Crystal  Symmetry  Theory  Result
Ge1 O6 Sn2  P2_12_12, orthorhombic  r2SCAN+rVV10  cell volume 395.3 Å³; number of atoms in the cell 36; volume per atom 10.98 Å³
In2 N5 Y3  Immm, orthorhombic  SevenNet-0 (machine-learned potential)  cell volume (Z = 2) 283.4 Å³
ordered Cd0.75Hg0.25S  Pm-3m, cubic  HSE06 hybrid DFT  volume of the conventional unit cell 163.7 Å³; number of atoms in the cell 8; volume per atom 20.46 Å³
Ca2 Se4 Si1  Fddd, orthorhombic  HSEsol  unit cell volume (56 atoms) 1527 Å³
Mo2 Ta1  Fd-3m, cubic  HSE06 hybrid DFT  cell volume V (Z = 8) 402.7 Å³
C18 Hf36 Si17 Sn1  P-6m2, hexagonal  r2SCAN meta-GGA  cell volume V 1120 Å³; number of formula units Z 1
Ga3 Mn1 Ti4  P4/mmm, tetragonal  r2SCAN meta-GGA  unit cell volume 125.3 Å³; number of atoms in the cell 8; volume per atom 15.66 Å³
La2 O6 Sc1 Ti1  I4/m, tetragonal  DFT (PBE)  unit cell volume (20 atoms) 258.0 Å³
Mo4 Nb3  R3m, rhombohedral  MS2  unit cell volume (hexagonal axes, Z = 3) 347.0 Å³
Mg1 Se1  R3m, rhombohedral  DFT (PBE)  unit cell volume (hexagonal axes, 30 atoms) 806.8 Å³
stishovite (SiO2)  -  SevenNet-l3i5+D3(BJ) (machine-learned potential)  conventional cell volume 47.42 Å³; number of atoms in the cell 6
Ge1 N1 O2 Sc1  Imma, orthorhombic  MACE-MPA-0+D3(BJ) (machine-learned potential)  cell volume V 200.7 Å³; number of formula units Z 4; volume per atom 10.03 Å³
Fe1 Pd1 Te4  P2/m, monoclinic  r2SCAN+rVV10  cell volume V 147.4 Å³; number of atoms in the cell 6
CdCl2  R-3m  PET-OMat-S+D3(BJ) (machine-learned potential)  cell volume (hexagonal axes, 9 atoms) 226.7 Å³; volume per atom 25.19 Å³
VTa2Mo  P4/mmm  PET-MAD-S 1.6 (machine-learned potential)  volume of the conventional unit cell 65.63 Å³; number of formula units Z 1
celestine (SrSO4)  Pnma, orthorhombic  r2SCAN+D3  unit cell volume 303.4 Å³; number of atoms in the cell 24; volume per atom 12.64 Å³
Ga3 Ge2  R-3m, rhombohedral  r2SCAN meta-GGA  conventional cell volume (hexagonal axes) 2568 Å³; number of atoms in the cell 120
Pt4Cu  R-3m  MEAM (force field)  volume of the conventional unit cell (hexagonal axes, 15 atoms) 218.4 Å³
Al4 Pt1 Ru1  R-3m, rhombohedral  PET-OMAD-S (machine-learned potential)  conventional cell volume (hexagonal axes, Z = 3) 302.2 Å³
ordered Sn1.25Ge0.75Pb  P3m1, trigonal  DFT (PBEsol)  unit cell volume (12 atoms) 400.6 Å³; volume per atom 33.39 Å³
Ba1 Rh1 Zn2  R-3m, rhombohedral  r2SCAN+SOC  cell volume V (hexagonal axes) 281.5 Å³; number of atoms in the cell 12; volume per atom 23.46 Å³
Pb2SnMgTe4  P-1  PET-OMAD-S (machine-learned potential)  unit cell volume (8 atoms) 247.0 Å³; volume per atom 30.87 Å³
Hg1 Mg2 Se2 Te1  Cmc2_1, orthorhombic  DFT-LDA  volume of the unit cell (Z = 4) 690.9 Å³
O3 Te1  P6_322, hexagonal  PBEsol+D3(BJ)  cell volume 85.95 Å³; number of formula units Z 2